First-principles data

* V₂FePt (space group P4/mmm, no. 123): DFT (r2SCAN) imaginary part of the dielectric constant due to interband transitions at 0.5 eV 97, imaginary part of the dielectric constant due to interband transitions at 0.75 eV 64, imaginary part of the dielectric constant due to interband transitions at 1 eV 42, imaginary part of the dielectric constant due to interband transitions at 1.25 eV 39, imaginary part of the dielectric constant due to interband transitions at 1.5 eV 39, imaginary part of the dielectric constant due to interband transitions at 2 eV 33
* Y₃PdZn₈ (space group R3m, no. 160): DFT (r2SCAN) imaginary part of the dielectric constant due to interband transitions at 3 eV 13, imaginary part of the dielectric constant due to interband transitions at 5 eV 7.3
* MgPd6Te (space group P4/mmm): DFT (r2SCAN) imaginary part of the dielectric constant due to interband transitions at 3 eV 12, imaginary part of the dielectric constant due to interband transitions at 5 eV 6.1
* Ag₅ZnGa₂ (space group Immm, no. 71): DFT (r2SCAN) imaginary part of the dielectric constant due to interband transitions at 0.5 eV 94, imaginary part of the dielectric constant due to interband transitions at 0.75 eV 58, imaginary part of the dielectric constant due to interband transitions at 1 eV 45, imaginary part of the dielectric constant due to interband transitions at 1.25 eV 30, imaginary part of the dielectric constant due to interband transitions at 1.5 eV 24, imaginary part of the dielectric constant due to interband transitions at 2 eV 17
* Ca₂PdPtZn (space group Imm2, no. 44): DFT (r2SCAN) imaginary part of the dielectric constant due to interband transitions at 3 eV 8.2, imaginary part of the dielectric constant due to interband transitions at 5 eV 5.1
* La6Os2PtBr3 (space group C2/m): r2SCAN+rVV10 imaginary part of the dielectric constant due to interband transitions at 0.5 eV 22, imaginary part of the dielectric constant due to interband transitions at 0.75 eV 21, imaginary part of the dielectric constant due to interband transitions at 1 eV 11, imaginary part of the dielectric constant due to interband transitions at 1.25 eV 5.2, imaginary part of the dielectric constant due to interband transitions at 1.5 eV 6.4, imaginary part of the dielectric constant due to interband transitions at 2 eV 9.3
* TaPdAl (space group I4mm, no. 107): DFT (r2SCAN) imaginary part of the dielectric constant due to interband transitions at 3 eV 15, imaginary part of the dielectric constant due to interband transitions at 5 eV 12
* BaPb (space group Cmcm, no. 63): DFT (r2SCAN) imaginary part of the dielectric constant due to interband transitions at 0.5 eV 18, imaginary part of the dielectric constant due to interband transitions at 0.75 eV 6.7, imaginary part of the dielectric constant due to interband transitions at 1 eV 4.9, imaginary part of the dielectric constant due to interband transitions at 1.25 eV 5.2, imaginary part of the dielectric constant due to interband transitions at 1.5 eV 15, imaginary part of the dielectric constant due to interband transitions at 2 eV 16
* CaCu₆As₂ (space group P4/mmm, no. 123): DFT (r2SCAN) imaginary part of the dielectric constant due to interband transitions at 0.5 eV 26, imaginary part of the dielectric constant due to interband transitions at 0.75 eV 29, imaginary part of the dielectric constant due to interband transitions at 1 eV 24, imaginary part of the dielectric constant due to interband transitions at 1.25 eV 25, imaginary part of the dielectric constant due to interband transitions at 1.5 eV 17, imaginary part of the dielectric constant due to interband transitions at 2 eV 12
* BaCu2Sb4 (space group Fddd): r2SCAN+rVV10 imaginary part of the dielectric constant due to interband transitions at 0.5 eV 18, imaginary part of the dielectric constant due to interband transitions at 0.75 eV 15, imaginary part of the dielectric constant due to interband transitions at 1 eV 13, imaginary part of the dielectric constant due to interband transitions at 1.25 eV 12, imaginary part of the dielectric constant due to interband transitions at 1.5 eV 17, imaginary part of the dielectric constant due to interband transitions at 2 eV 16
* UCoAl₄ (space group P6̄2m, no. 189): DFT (r2SCAN) imaginary part of the dielectric constant due to interband transitions at 0.5 eV 76, imaginary part of the dielectric constant due to interband transitions at 0.75 eV 67, imaginary part of the dielectric constant due to interband transitions at 1 eV 52, imaginary part of the dielectric constant due to interband transitions at 1.25 eV 42, imaginary part of the dielectric constant due to interband transitions at 1.5 eV 36, imaginary part of the dielectric constant due to interband transitions at 2 eV 26
* HfInBi₂ (space group R3̄m, no. 166): r2SCAN+rVV10 imaginary part of the dielectric constant due to interband transitions at 0.5 eV 28, imaginary part of the dielectric constant due to interband transitions at 0.75 eV 28, imaginary part of the dielectric constant due to interband transitions at 1 eV 26, imaginary part of the dielectric constant due to interband transitions at 1.25 eV 26, imaginary part of the dielectric constant due to interband transitions at 1.5 eV 28, imaginary part of the dielectric constant due to interband transitions at 2 eV 28